Within r2SCAN, Cs₇Fe₄Te₈ (space group Cc, no. 9) is found to have a Curie–Weiss θ of 269 K. SrLaVO₄ (space group I4mm, no. 107) was studied in r2SCAN+U shifted to the HSE06 gap, where its computed offset of the absorption onset above the band gap equals 1.25 eV, its energy at which direct absorption first reaches 10 per micrometre equals 4.46 eV, its direct-transition absorption coefficient α(589 nm) equals 0.027 per μm and its ideal solar conversion efficiency of a 0.5 micron thick PV cell without phonon-assisted absorption equals 3.1 %. Within PBEsol, a CsRb₄Br₅(100) slab (space group I4/mmm, no. 139) (9.8 Å thick film) is found to have a γ_surf of 0.2 J/m². Sc₄TiAl₅ (space group P4/mmm, no. 123) was studied in r2SCAN, where its mean Bader effective charge Q_B of Sc equals 1.28 e, its mean Bader effective charge Q_B of Ti equals 0.74 e and its mean Bader effective charge Q_B of Al equals -1.17 e.